crystal; space group; case; functional; remark; result
In₃As₂; R-3m, #166; -; HSE12s; -; frequency of the lowest Γ-point optical mode (negative values denote imaginary frequencies) 53.12 cm-1
Ba2Ag5In5; Amm2; -; DFT (r2SCAN); -; "interband imaginary permittivity ε″ at 0.5 eV 72; interband imaginary permittivity ε″ at 0.75 eV 47; interband imaginary permittivity ε″ at 1 eV 36; interband imaginary permittivity ε″ at 1.25 eV 34; interband imaginary permittivity ε″ at 1.5 eV 27; interband imaginary permittivity ε″ at 2 eV 19"
K₂Hg₂Te₂Se; C2/m, #12; -; r2SCAN+rVV10; -; "nearest-neighbour Hg–Se distance 2.63 Å; nearest-neighbour Hg–Te distance 2.82 Å; nearest-neighbour K–Se distance 3.20 Å"
C₇H₅ONS; P2₁, #4; -; r2SCAN+rVV10 shifted to the HSE06 gap; -; "index of refraction at 589 nm along a principal axis tilted 38° from a 1.57; refractive index at 589 nm for light polarized along b 1.94; refractive index at 589 nm at 36° to the c axis 2.36"
Y₂BC₂; I4/mmm, #139; -; DFT (r2SCAN); -; "G 41.9 GPa; Young's modulus E 113 GPa; Poisson ratio 0.35; crystallographic density D_x 4.88 g/cc; bulk modulus (K) 121 GPa; universal anisotropy index (5G_V/G_R + K_V/K_R − 6) 25"
Cd₅HgS₃Te₃; Cm, #8; -; Stillinger-Weber (force field); -; bulk modulus B 50 GPa
Ce(CO₃)F (cerium fluorocarbonate); P-62c, #190; -; r2SCAN+U; -; "nearest-neighbour C–O distance 1.28 Å; nearest-neighbour Ce–F distance 2.40 Å"
TlP₃O₉; Cc, #9; -; DFT (r2SCAN); -; E_form -2.02 eV per atom
Ta4Al5; I4/mmm; -; DFT (r2SCAN); -; "5d-projected electron count per Ta site in the occupied bands 4.2; occupied Ta 5d band center relative to the Fermi level -2.50 eV; 3p-projected electron count per Al site in the occupied bands 2.2; occupied Al 3p band center relative to the Fermi level -4.06 eV"
CH₈N₄O₄S; P-1, #2; -; r2SCAN+rVV10; -; "energy above the hull (EAH) 97 meV per atom; cohesion energy 4.01 eV per atom; crystallographic density D_x 1.88 g/cc"
Sc₃VO₄Br₄; Fmm2, #42; at 3 GPa; HSE06+D3(BJ); -; computed energy gap 3.07 eV
cinnabar (mercury sulfide); -; S 2p3/2 XPS peak; hybrid DFT (HSE06); -; BE relative to the VBM 160.25 eV
orthorhombic lanthanum chromite; -; -; DFT (r2SCAN); -; average on-site plus induced spin moment μ_s per Cr 2.93 Bohr magnetons
PbS(100) covered by InSb(100); -; -; r2SCAN+rVV10; -; "ideal work of separation 0.49 J/m2; shortest nearest-neighbour distance across the interface 2.66 Å"
Pb(111)/GeO₂(0001) (quartz structure) interface; -; -; r2SCAN+rVV10; this method failed a lab check: a work of adhesion's change between two substrates; "ideal work of separation 0.300 J/m2; adhesion work (no more than twice the surface energy of the metal) 0.295 J/m2; Young–Dupré contact angle 111 °"
Co₂Ni₄Pt₃; C2/m, #12; -; DFT (r2SCAN); -; "Drude plasma energy ħΩ_p 5.28 eV; v_F,rms 4.08 ×10⁵ m/s; product of resistivity and mean free path 9.12 ×10⁻¹⁶ Ω m²; minimum plasma energy ħω_p 4.78 eV; max. plasma freq. 5.62 eV; product of resistivity and electron mean free path along the most favourable axis 8.27 ×10⁻¹⁶ Ω m²"
monoclinic potassium hexabromostannate; -; -; r2SCAN+rVV10; -; "electron effective mass along [010] 0.61 m_0; m_e* at 8° from the ab-plane normal 0.62 m_0; electron effective mass at 8° from the a axis 0.76 m_0"
MoGe2; Pnma; at 600 K; DFT (r2SCAN); -; "wavenumber below which modes carry 50% of the heat in a polycrystal with 100 nm grains 120 cm-1; wavenumber below which modes carry 90% of the heat in a polycrystal with 100 nm grains 211 cm-1"
YLuCr₂O₈; I-4m2, #119; alternating spin-up and spin-down (001) planes; optB86b-vdW; doubtful: it includes the strain energy of another functional's geometry; ΔE vs. ferromagnetic start 34.37 meV per Cr atom
α-quartz silica; -; complex formed by a Mg-on-Si substitution and the Cu interstitial (Mg(Si)–Cuᵢ); hybrid DFT (HSE06); "Mg_Si–Cu_i(+1) can rearrange into a lower defect; Mg_Si–Cu_i can rearrange into a lower defect; another spin is within 0.1 eV"; total magnetic moment in charge state +1 2 Bohr magnetons
alpha-beryllium chloride; Ibam, #72; electrons in the conduction band; r2SCAN + spin-orbit coupling; -; "maximum power factor per unit relaxation time (PF/τ) for Seebeck magnitudes ≥ 100 μV/K at 300 K 3.3 ×10¹⁰ W/(m K² s); maximum power factor per unit relaxation time (PF/τ) for Seebeck magnitudes ≥ 100 μV/K at 600 K 18 ×10¹⁰ W/(m K² s)"
Nb₂CP MAX phase; -; -; DFT (r2SCAN); -; "G 147 GPa; Young's modulus E 365 GPa"
Ca2IrGaO6; C2/m; -; MACE-MPA-0 (machine-learned potential); -; volume 11.7 Å³ per atom
LiCd2InSe4; Cm; -; r2SCAN + spin-orbit coupling; -; bandgap (r2SCAN, SOC included) 1.16 eV